Calculated properties

crystal, space group, functional, plasma frequency [eV], "vF,rms [×10⁵ m/s]", electrical resistivity times electron MFP [×10⁻¹⁶ Ω m²], lowest Drude plasma frequency [eV], largest principal plasma frequency [eV], ρ × λ (best axis) [×10⁻¹⁶ Ω m²]
CaSc₂Ga₃, #123, r2SCAN meta-GGA, 3.72, 4.32, 18.2, 2.34, 4.25, 14.3